{"compound": "Ga₂ZrBr₆", "space_group": "P2₁/c", "method": "r2SCAN+rVV10", "hole mass 16° off the a-axis [m_e]": 0.97, "hole effective mass along [010] [m_e]": 3.2, "hole mass 16° off the ab-plane normal [m_e]": 3.2}
{"compound": "Sr₂PdZrO₆", "space_group": "P2₁/c", "method": "r2SCAN meta-GGA", "hole effective mass along [010] [m_e]": 3.6, "mh* (2° from c) [m_e]": 3.8, "effective mass of holes at 2° to the bc-plane normal [m_e]": 4.0}
{"compound": "Ti3Si", "space_group": "Pm-3m", "method": "r2SCAN meta-GGA", "Fermi-level density of states [per eV per atom]": 0.84}
{"compound": "Sc4PtGe3", "space_group": "Pmm2", "method": "r2SCAN meta-GGA", "ωp [eV]": 3.00, "root mean square (RMS) electron velocity on the Fermi surface [×10⁵ m/s]": 3.33, "resistivity–mean free path product (ρλ) [×10⁻¹⁶ Ω m²]": 20.6, "lowest Drude plasma frequency [eV]": 1.88, "maximum plasma energy ħω_p [eV]": 3.71, "figure of merit ρλ along the optimal transport axis [×10⁻¹⁶ Ω m²]": 15.6}
{"compound": "CdBeS2", "space_group": "Pna21", "method": "r2SCAN meta-GGA", "remark": "signs depend on the cell's orientation", "clamped-ion electro-optic coefficient r33 [pm/V]": 1.60, "clamped-ion electro-optic coefficient r23 [pm/V]": -0.81, "clamped-ion electro-optic coefficient r42 [pm/V]": -0.81, "clamped-ion electro-optic coefficient r51 [pm/V]": -0.43, "clamped-ion electro-optic coefficient r13 [pm/V]": -0.45}
{"compound": "ZnAg₃Zr₄Bi₄", "space_group": "I4mm", "system": "at the lattice parameters of Mg₃ZnZr₄Bi₄", "method": "HSE06 hybrid DFT", "theoretical energy band gap [eV]": 0.00}
{"compound": "Bi₂Si₃O₉", "space_group": "P6₃/m", "system": "carbon replacing oxygen (C_O), Wyckoff position 12i (0.08, 0.66, 0.61), at the chemical potential limit that most favours the defect", "method": "r2SCAN with HSE06 band edges", "defect formation energy of the +1 charge state for EF at the valence band edge [eV]": 3.12, "defect formation energy of the 0 charge state for EF at the valence band edge [eV]": 5.53, "defect formation energy of the -1 charge state for EF at the valence band edge [eV]": 7.96, "defect formation energy of the -2 charge state for EF at the valence band edge [eV]": 11.56}
{"compound": "CuRh₂Te₄", "space_group": "Fd3̄m", "method": "r2SCAN meta-GGA", "N(EF) with SOC [per eV per atom]": 0.36}
{"compound": "Pmc2₁ ScAlN₂(100) [wurtzite (11-20)] grown on P2₁/m HfS₃(001)", "method": "r2SCAN+rVV10", "interface separation energy [J/m2]": 0.586, "shortest film–substrate distance [Å]": 2.77, "interface dipole potential step ΔV [eV]": -1.29}
{"compound": "Zr₆CoAl₂", "space_group": "P6̄2m", "method": "r2SCAN meta-GGA", "remark": "has imaginary modes; without LO-TO splitting", "highest Γ-point phonon frequency [1/cm]": 309}
{"compound": "W₂IrPt", "space_group": "Pmm2", "method": "r2SCAN meta-GGA", "perceptual lightness L*": 77, "color coordinate a*": -1, "b*": -2, "CIELAB chroma C*": 2}
{"compound": "AgSr₂LaSe₄", "space_group": "P2/m", "method": "HSE06 hybrid DFT", "minimum optical phonon frequency ω_min at the Γ point (imaginary modes negative) [1/cm]": -26.26}
{"compound": "Sc₄C₃", "space_group": "I4̄3d", "method": "HSE06 hybrid DFT", "theoretical energy band gap [eV]": 1.01}
{"compound": "super-Cmcm InSb", "system": "-1.2% [100] uniaxial strain", "method": "DFT (PBEsol)", "minimum optical phonon frequency ω_min at the Γ point (imaginary modes negative) [1/cm]": 16.84}
{"compound": "Fr2TlGaF6", "space_group": "Fm-3m", "method": "r2SCAN+SOC", "spin splitting of the valence band [meV]": 0.00, "spin-splitting coefficient αVB [eV Å]": 0.00, "conduction-band spin splitting [meV]": 0.00, "conduction-band spin-splitting coefficient α [eV Å]": 0.00}
{"compound": "C₁₀H₈FNO₂S", "space_group": "P1̄", "method": "r2SCAN+rVV10", "E_hull [meV per atom]": 372, "cohesive energy [eV atom⁻¹]": 4.95, "ρ [g/cm3]": 1.62}
{"compound": "BaAu₂Zn₅", "space_group": "Immm", "method": "r2SCAN meta-GGA", "stiffness coefficient c11 [GPa]": 80.0, "stiffness coefficient c12 [GPa]": 52.6, "stiffness coefficient c13 [GPa]": 54.9, "stiffness coefficient c22 [GPa]": 105, "stiffness coefficient c23 [GPa]": 46.5, "stiffness coefficient c33 [GPa]": 97.8}
{"compound": "WPt", "space_group": "Pmma", "method": "r2SCAN meta-GGA", "plasma frequency along the a axis [eV]": 5.3, "ωp (E ∥ b) [eV]": 6.6, "ħω_p,c [eV]": 3.1}
{"compound": "Ti₄Co₃Ni", "space_group": "R3̄m", "method": "r2SCAN meta-GGA", "Ti 3d electron count per atom (filled states)": 3.0, "mean energy of the filled titanium 3d states measured from the Fermi level [eV]": -2.27, "Co 3d electron count per atom (filled states)": 7.8, "mean energy of the filled cobalt 3d states measured from the Fermi level [eV]": -2.66, "Ni 3d electron count per atom (filled states)": 8.8, "mean energy of the filled nickel 3d states measured from the Fermi level [eV]": -2.58}
{"compound": "Ag4Cu5", "system": "(001) film, about 12 Å thick ({531} on the underlying cubic axes), with Al for the outermost Ag", "method": "optB88-vdW", "density of states within about 0.2 eV of the Fermi energy [states/eV per atom]": 0.347}
{"compound": "AlAsS₃", "space_group": "C2/m", "system": "mobile electrons", "method": "r2SCAN+SOC", "Seebeck coefficient (1e+18 cm⁻³ doping, 900 K) [μV/K]": -676, "Seebeck coefficient (1e+19 cm⁻³ doping, 900 K) [μV/K]": -480, "Seebeck coefficient (1e+20 cm⁻³ doping, 900 K) [μV/K]": -283, "Seebeck coefficient (1e+21 cm⁻³ doping, 900 K) [μV/K]": -104}
{"compound": "Mg₄V₂O₉", "space_group": "P3̄c1", "method": "r2SCAN meta-GGA", "shear elastic modulus [GPa]": 71.3, "Young's modulus of elasticity [GPa]": 188, "Poisson ratio (ν)": 0.31, "ρ [g/cm3]": 3.83, "bulk modulus [GPa]": 169, "AU": 1.4}
{"compound": "UOAt", "space_group": "P4/nmm", "method": "r2SCAN+rVV10 shifted to the HSE06 gap", "long-wavelength limit of the optical refractive index n∞": 2.59, "electronic contribution to the dielectric constant": 6.69, "refractive index at 589 nm": 2.86, "Δn(λ → ∞)": 0.263, "birefringence Δn at 589 nm": 0.045, "photon energy at which the direct absorption coefficient reaches 1 μm⁻¹ [eV]": 1.65}
{"compound": "C₁₂H₁₁NO₄", "space_group": "P1̄", "method": "r2SCAN+rVV10", "theoretical minimum direct energy gap [eV]": 3.19}